Q: What does MACE-MPA-0 (machine-learned potential) give for V3WSi2C6 (space group P3m1, trigonal)?
A: The volume of the unit cell is 136.8 Å³ and the number of formula units Z is 1.

Q: What does r2SCAN-L give for Mg2Y3In (space group P-3m1)?
A: The unit-cell volume (6 atoms) is 159.8 Å³.

Q: What does DFT-r2SCAN give for TaGe (space group Cmmm, orthorhombic)?
A: The unit-cell volume is 77.18 Å³ and the number of formula units Z is 2.

Q: What does rev-vdW-DF2 give for SnS2O8 (space group C2/m, monoclinic)?
A: The conventional cell volume is 294.3 Å³ and the number of atoms in the cell is 22.

Task: estimate the DFT-r2SCAN result for V2Mo13 (space group P-1, triclinic).
Answer: unit cell volume 229.7 Å³, number of atoms in the cell 15 and volume per atom 15.31 Å³

Q: What does DFT-r2SCAN give for double perovskite Sr2MgUO6?
A: The unit cell volume is 275.8 Å³ and the number of atoms in the cell is 20.

Task: estimate the DFT-r2SCAN result for TiMnSb (space group P4/nmm).
Answer: unit cell volume (Z = 2) 110.8 Å³

Task: estimate the PET-MAD-S 1.6 (machine-learned potential) result for Li2LaYS4 (space group I-4m2, tetragonal).
Answer: unit cell volume (Z = 2) 358.5 Å³

Task: estimate the vdW-DF result for GeHfO4 (space group Cmmm, orthorhombic).
Answer: cell volume V 140.3 Å³ and number of formula units Z 2

Task: estimate the B3PW91 result for CuAgZnSiTe4 (space group I-4, tetragonal).
Answer: unit cell volume 459.5 Å³ and number of formula units Z 2

Q: What does DFT-r2SCAN give for Lu3TaO7 (space group C222_1, orthorhombic)?
A: The cell volume V is 561.0 Å³, the number of formula units Z is 4 and the volume per atom is 12.75 Å³.

Task: estimate the DFT-r2SCAN result for BaOs2AsP (space group P4/mmm).
Answer: cell volume (10 atoms) 209.2 Å³

Q: What does DFT (LDA) give for ordered Ba0.5Sr0.5Cd (space group Fm-3m, cubic)?
A: The unit cell volume is 511.6 Å³, the number of atoms in the cell is 16 and the volume per atom is 31.97 Å³.

Q: What does PET-MAD-S 1.6+D3(BJ) (machine-learned potential) give for HfZrSn2S8 (space group C2/m)?
A: The unit cell volume is 554.7 Å³ and the number of formula units Z is 2.

Q: What does SCAN give for OsSe2 (space group Pa-3)?
A: The unit cell volume is 209.1 Å³ and the number of atoms in the cell is 12.

Task: estimate the r2SCAN+D4 result for La8P4S3 (space group C2/m, monoclinic).
Answer: conventional cell volume (Z = 2) 844.2 Å³

Task: estimate the MACE-MPA-0+D3(BJ) (machine-learned potential) result for Cd4Hg2SeS5 (space group P3m1, trigonal).
Answer: unit cell volume (Z = 1) 314.0 Å³ and volume per atom 26.16 Å³

Task: estimate the rVV10 result for SiS2 (space group P42/nmc).
Answer: unit-cell volume 127.4 Å³, number of atoms in the cell 6 and volume per atom 21.23 Å³

Task: estimate the DFT-PBEsol result for Cd3PbS3Se (space group Amm2, orthorhombic).
Answer: conventional cell volume 447.2 Å³ and number of formula units Z 2

Q: What does r2SCAN+rVV10 give for CaAu2F8 (space group C2/m, monoclinic)?
A: The volume of the unit cell (Z = 2) is 333.4 Å³ and the volume per atom is 15.15 Å³.

Q: What does DFT-PBE give for TiPdNi2Ge4 (space group Pm, monoclinic)?
A: The unit cell volume (8 atoms) is 125.2 Å³ and the volume per atom is 15.65 Å³.

Q: What does DFT-HSE06 give for YPtNi (space group Imma)?
A: The volume of the conventional unit cell (12 atoms) is 202.0 Å³.

Q: What does DFT-PBEsol give for Mg5Sc3 (space group I4/mmm)?
A: The unit cell volume is 358.4 Å³, the number of atoms in the cell is 16 and the volume per atom is 22.40 Å³.

Q: What does DFT-HSE06 give for Y3AlTe6 (space group R-3, rhombohedral)?
A: The unit cell volume (hexagonal axes) is 973.1 Å³, the number of formula units Z is 3 and the volume per atom is 32.44 Å³.